formula & symmetry & functional & result \\
\hline
FePI & Pmn2$_{1}$, No. 31 & revPBE & unit cell volume (6 atoms) 114.9 Å³; volume per atom 19.15 Å³ \\
LaTaO4 & P-4m2 & PET-OMat-S (machine-learned potential) & unit cell volume (6 atoms) 76.38 Å³; volume per atom 12.73 Å³ \\
InAlSe$_{3}$ & R32, No. 155 & DFT (PBEsol) & unit cell volume (hexagonal axes) 686.4 Å³; number of atoms in the cell 30; volume per atom 22.88 Å³ \\
BaMoPO₆ & P-31c & DFT (r2SCAN) & unit cell volume 246.1 Å³; number of atoms in the cell 18; volume per atom 13.67 Å³ \\